Ba2PSbZn [P2_1/m, no. 11]
functional: DFT-r2SCAN
slope of Eg(T) at 300 K from lattice expansion alone: 0.16 meV/K
zero-point lattice expansion (ZPLE) contribution to the band gap ZPR: 15 meV
band gap shift at 300 K due to zero-point and thermal lattice expansion: 53 meV

BaP4Te2 [Pnma, no. 62]
functional: DFT-r2SCAN
explicit (electron-phonon) part of the temperature derivative of the energy gap at 300 K: -0.53 meV/K
electron-phonon zero-point renormalization of the band gap (fixed lattice): -81 meV
explicit electron-phonon contribution to the Eg shift at 300 K (zero-point plus thermal): -199 meV